Calculated properties

r²SCAN predicts that AgGeSbO5 (space group C2/c) has a rms displacement at 298 K (Sb, a) of 0.064 Å, a rms displacement at 298 K (Sb, b) of 0.062 Å, a rms displacement at 298 K (Sb, c) of 0.058 Å, a rms displacement at 298 K (O, a) of 0.089 Å, a rms displacement at 298 K (O, b) of 0.088 Å and a rms displacement at 298 K (O, c) of 0.094 Å.
HSE06 with spin–orbit coupling predicts that holes in Ba2Ag2SbP (space group P-6m2) has a highest power factor over relaxation time (with a coefficient of at least 100 microvolt per K, 300 K) of 2.2 ×10¹⁰ W/(m K² s), a highest power factor over relaxation time (with a coefficient of at least 100 microvolt per K, 600 K) of 8.1 ×10¹⁰ W/(m K² s) and a highest power factor over relaxation time (with a coefficient of at least 100 microvolt per K, 900 K) of 18 ×10¹⁰ W/(m K² s).
r²SCAN predicts that Y3PtO (space group Cmcm) has a colour CIELAB (L*) of 75, a colour CIELAB (a*) of -4, a colour CIELAB (b*) of 14 and a colour CIELAB (C*) of 15.
r²SCAN gives BaLaPd2Ga2 (space group P-3m1) a shear modulus of 11.1 GPa, a Young's modulus of 31.5 GPa, a Poisson ratio of 0.41, a density of 6.95 g/cm³, a hydrostatic bulk modulus of 58.1 GPa and a universal anisotropy index of 0.37.
r²SCAN predicts that rock-salt ThP (remark: metallic, and in good metals electrons carry most of the heat) has an electronic thermal conductivity by Wiedemann Franz at 300 K of 52 W/(m K), a bulk over shear modulus of 2.02, a longitudinal sound speed of 4.73 km/s, a transverse sound speed of 2.58 km/s, a mean sound speed of 2.88 km/s, a Debye temperature of 292 K and a minimum lattice thermal conductivity of 0.64 W/(m K).
r²SCAN+rVV10 gives SrCa₂As₂ (space group P3̄m1) (at 300 K) a lattice thermal conductivity of 3.7 W/(m K), an isotopically pure lattice thermal conductivity of 3.7 W/(m K), a lattice thermal conductivity in 100 nm grains of 2.6 W/(m K), a lattice thermal diffusivity of 2.8 mm²/s, an isochoric heat capacity of 1.31 MJ/(m³ K) and a heat capacity weighted anharmonic linewidth percent of frequency of 1.5.
r²SCAN predicts that Hf₂Zr₃Al (space group Pmc2₁) has a mean Bader charge (Hf) of -0.15 e, a mean Bader charge (Zr) of 0.43 e and a mean Bader charge (Al) of -0.99 e.
r²SCAN predicts that LaRhGa₆ (space group P4/mmm) has a states at the Fermi level of 0.31 per eV per atom.
r²SCAN with HSE06 band edges gives a vacancy on the O sublattice in SrNb₂O₄ (space group Pbcm) (site 4d at 0.49 0.65 0.25) an emission width at 300 K (hole capture at charge -1) of 0.32 eV.
r²SCAN gives HfNb₂Cr₈Al (space group R3m) a formation energy of 0.12 eV per atom.
r²SCAN predicts that Ti2NbV (space group F-43m) has a formation energy of 0.00 eV per atom.
r²SCAN+U predicts that tetragonal NiRh₂O₄ (remark: has imaginary modes; without LO-TO splitting) has a highest zone-center phonon frequency of 613 cm⁻¹.
r²SCAN gives Sc₂S₃ (space group C2/m) a mean on site force constant (Sc) of 137 N/m and a mean on site force constant (S) of 120 N/m.
r²SCAN with spin–orbit coupling gives holes in ErAgS₂ (space group I4₁md) a Seebeck coefficient at 900 K (doping 1e+18 per cm³) of 696 μV/K, a Seebeck coefficient at 900 K (doping 1e+19 per cm³) of 499 μV/K, a Seebeck coefficient at 900 K (doping 1e+20 per cm³) of 301 μV/K and a Seebeck coefficient at 900 K (doping 1e+21 per cm³) of 111 μV/K.
r²SCAN gives KLi₂RhF₆ (space group C2/c) a volume of 12.8 Å³ per atom.
r²SCAN+rVV10 gives BaAgScSe3 (space group Cmcm) an energy above hull of 27 meV/atom, a cohesive energy of 4.62 eV/atom and a density of 5.81 g/cm³.
r²SCAN+U gives MnAlO(PO₄) (space group P2₁/c) a vibrational free energy (50 K) of 91 meV/atom, a vibrational free energy (100 K) of 89 meV/atom, a vibrational free energy (200 K) of 82 meV/atom, a vibrational free energy (298 K) of 68 meV/atom, a vibrational free energy (600 K) of -5 meV/atom and a vibrational free energy (1000 K) of -153 meV/atom.
HSE06 predicts that MgPd₂Ga (space group P6₃/mmc) has a density of states within about 0.2 eV of the Fermi level of 0.305 states/eV per atom.
r²SCAN+rVV10 gives C₁₅H₁₃N₃ (space group P2₁) a volume of 9.4 Å³ per atom.
r²SCAN+rVV10 gives Na₂Mg₃SnAs₄ (space group Cm) an energy above hull of 0.0 meV/atom, a cohesive energy of 2.97 eV/atom, a density of 3.73 g/cm³ and a formation energy with spin-orbit coupling of -0.632 eV/atom.
r²SCAN gives Cd₃ZnS₄ (space group P4̄3m) a shear modulus of 20 GPa and a Young's modulus of 55 GPa.
r²SCAN with HSE06 band edges gives interstitial Si in LiSi2N3 (space group Cmc21) an emission width at 300 K (electron capture at charge +2) of 0.82 eV.
r²SCAN gives Li₄RhO₄ (space group P1̄) a mean Bader charge (Li) of 0.89 e, a mean Bader charge (Rh) of 1.56 e and a mean Bader charge (O) of -1.28 e.
r²SCAN predicts that ScVP (space group Pnma) has a resistivity times mean free path along worst axis of 32.4 ×10⁻¹⁶ Ω m².
r²SCAN+rVV10 predicts that Fddd Sc2S3(001) on P-3m1 HfSe2(0001) has a work of separation of 0.318 J/m², a shortest distance across of 3.03 Å and an interface dipole of 0.404 eV.
HSE06 with spin–orbit coupling gives LiBeAs (space group P4/nmm) a undoped conductivity over relaxation time (a, 900 K) of 0.0011 ×10¹⁸ per Ω m s and a undoped conductivity over relaxation time (c, 900 K) of 0.00023 ×10¹⁸ per Ω m s.
r²SCAN gives a neutral vacancy on the Al sublattice in Zr₂Al₃ (space group Fdd2) (site 16b at 0.07 0.12 0.51, Al-rich) a formation energy of 2.60 eV.
TASK predicts that Pt₄Ni (space group I4/m) has a net magnetic moment of 0.54 μB per atom.
MS0 gives MgZn₂Te₃ (100) (space group I4̄m2) (4.4 Å film) (remark: doubtful: it includes the strain energy of another functional's geometry) a surface energy of 0.27 J/m².
r²SCAN+rVV10 gives Fr₂AuAsCl₆ (space group Fm3̄m) a formation energy of -1.34 eV per atom.
r²SCAN predicts that LaTaCo (space group P4/nmm) has a nearest neighbours (Ta–Co) of 2.47 Å and a nearest neighbours (La–Co) of 2.87 Å.
r²SCAN with spin–orbit coupling gives electrons in SrMg₂Bi₂ (space group P3̄m1) (remark: The undoped crystal's own electrons and holes change the coefficient by 10 μV/K or more up to 10¹⁸ per cm³ at 600 K and up to 10¹⁹ at 900 K, and the second set's often at heavier doping and lower temperature too. Those values hang on the gap, and on giving electrons and holes the same relaxation time. r2SCAN usually makes a gap too narrow. HSE06 gives these bands a gap of 0.50 eV) a highest power factor over relaxation time (300 K) of 18 ×10¹⁰ W/(m K² s), a highest power factor over relaxation time (600 K) of 49 ×10¹⁰ W/(m K² s) and a highest power factor over relaxation time (900 K) of 83 ×10¹⁰ W/(m K² s).